Crystal, Space group, System, Theory, Remark, Result
tetragonal ordered Cd0.5Zn0.5Te, "I-42d, #122", -, "PBEsol, with HSE06's band energies", -, "acoustic phonons' share of the holes' resistance, to the nearest 5% 10 %; momentum relaxation time of holes 35 fs; hole mobility along c, where the crystal is tetragonal, trigonal or hexagonal 120 cm²/(V s); hole mobility from full matrix elements, along the best axis 120 cm²/(V s); size of the Seebeck coefficient with 10¹⁸ holes per cm³, by that model 440 μV/K; holes' density-of-states mass on HSE06's bands 0.68 mₑ"
tetragonal CaAgTeF, "P4/nmm, #129", -, GGA-PBEsol, -, elastic constant C33 76.54 GPa; elastic constant C44 29.15 GPa; Poisson's ratio (Hill average) 0.310; longitudinal speed of sound in a polycrystal 3.953 km/s; transverse speed of sound in a polycrystal 2.074 km/s; elastic Debye temperature 254.2 K
monoclinic SrN2Br2, "C2/m, #12", -, r2SCAN+rVV10, -, electron mass (at 8° from a) 1.3 m_e; electron mass (along b) 1.7 m_e; electron mass (at 8° from the normal to the ab plane) 2.1 m_e
triclinic NiCr(PO4)2, "P1, #1", -, r2SCAN+U, -, nearest neighbours (P–O) 1.48 Å; nearest neighbours (Cr–O) 1.84 Å; nearest neighbours (Ni–O) 1.92 Å
AgCd2AlO4, I-42m, -, r2SCAN shifted to the HSE06 gap, -, theoretical onset above band gap 0.45 eV; onset of direct absorption at 10 per μm 3.33 eV; direct absorption at 589 nm 3.0 per μm; efficiency of an ideal solar cell 0.5 μm thick by direct absorption 18.2 %
rhombohedral LaYSbTe, "R3m, #160", -, r2SCAN+rVV10, -, mean interband ε2 from 800 to 2500 nm 0.99
tetragonal Ca2Au3GaGe4, "P-4m2, #115", -, r²SCAN, -, energy of formation -0.44 eV/atom
TiNiCuAl, P-6m2, on the lattice of ZrNiCuAl, r²SCAN, -, density of states within about 0.2 eV of the Fermi level 0.663 states/eV per atom
In2Te, P-3m1, -, PBEsol + spin-orbit coupling, -, electron phonon coupling lambda 0.61; three lowest branches share of lambda 52 %; superconducting temperature 1.1 K; superconducting temperature anisotropic 1.1 K; superconducting temperature by McMillan's formula 1.3 K; superconducting temperature by Allen and Dynes formula 1.3 K
triclinic C24H20O10S2, "P-1, #2", -, r2SCAN+rVV10, -, field gradient Vzz (S) 1.33 ×10²¹ V/m²; field gradient's asymmetry (S) 0.50; quadrupole coupling size (S) 2.24 MHz; highest NQR line (S) 1.16 MHz
"P-4m2 AlInP2(112) [zincblende (110)] on I-42d ZnGeAs2(110), fit 2", -, -, HSE, not checked against measurements, valence offset (film less substrate) -0.69 eV; conduction offset (film less substrate) 0.45 eV
rhombohedral Sr3N2, "R-3, #148", -, r²SCAN, -, absorption of a small sphere in water (400 to 700 nm) 14 μm²/μm³; absorption of a small sphere in water (700 to 1350 nm) 3.4 μm²/μm³
monoclinic CuCo3Pt2, "P2/m, #10", -, GGA-PBEsol, -, lowest optical phonon at the zone centre (negative if imaginary) 73.02 cm⁻¹
hexagonal Hf3Zr3RuSb2, "P-62m, #189", -, GGA-PBEsol, -, energy of formation -0.61 eV/atom
tetragonal ScMgRu4Ga2, "P4/mmm, #123", -, r²SCAN, -, mean Bader basin volume (Sc) 9.3 Å³; mean Bader basin volume (Mg) 4.8 Å³; mean Bader basin volume (Ru) 19.1 Å³; mean Bader basin volume (Ga) 12.7 Å³
rhombohedral Ca2Ti7O16, "R-3, #148", at T = 300 K, r²SCAN, -, lattice thermal conductivity 3.1 W/(m K); isotopically pure lattice thermal conductivity 3.1 W/(m K); lattice thermal conductivity in 100 nm grains 2.9 W/(m K); lattice thermal diffusivity 1.1 mm²/s; isochoric heat capacity 2.95 MJ/(m³ K); heat capacity weighted anharmonic linewidth percent of frequency 4.8
rhombohedral Ce8Re13B12, "R-3m, #166", -, r²SCAN, -, bulk modulus 224 GPa
rhombohedral Y8GeP3Se4, "R-3m, #166", -, r²SCAN, -, theoretical band gap 0.00 eV
C16H20Cl2N4O4, C2, -, r2SCAN+rVV10, -, hole mass (at 12° from [101]) 3.6 m_e; hole mass (at 6° from [10−1]) 8.9 m_e; hole mass (along b) 11 m_e
MgZn2O3, Imm2, -, r²SCAN, signs depend on the cell's orientation, ions' part of the Pockels coefficient (r42) -0.61 pm/V; ions' part of the Pockels coefficient (r51) 0.50 pm/V; ions' part of the Pockels coefficient (r23) -0.61 pm/V; ions' part of the Pockels coefficient (r13) 0.26 pm/V; ions' part of the Pockels coefficient (r33) -0.01 pm/V
trigonal MgInPuCl6, "P-31c, #163", -, r2SCAN+U, -, nearest neighbours (Mg–Cl) 2.52 Å; nearest neighbours (Pu–Cl) 2.74 Å; nearest neighbours (In–Cl) 3.20 Å
Sr2Sb2O2Te3, C2/m, holes, r2SCAN + spin-orbit coupling, "The undoped crystal's own electrons and holes change the coefficient by 10 μV/K or more up to 10¹⁹ per cm³ at 600 K and up to 10¹⁹ at 900 K, and the second set's often at heavier doping and lower temperature too. Those values hang on the gap, and on giving electrons and holes the same relaxation time. r2SCAN usually makes a gap too narrow. HSE06 gives these bands a gap of 0.53 eV", "highest power factor over relaxation time (with a coefficient of at least 100 microvolt per K, 300 K) 4.9 ×10¹⁰ W/(m K² s)"
rhombohedral Bi2Ge3Te6, "R3m, #160", "(0001) surface plane, top layer Ge, then Te, Te, Ge, Te and Ge", r2SCAN+rVV10, -, work function 4.11 eV
LiCrGe2O6, P21/c, -, PBE0, -, isotropic shear modulus 64.5 GPa; isotropic Young's modulus 161 GPa; isotropic Poisson's ratio 0.249; elastic constant C11 203 GPa; elastic constant C12 85.1 GPa; elastic constant C13 66.1 GPa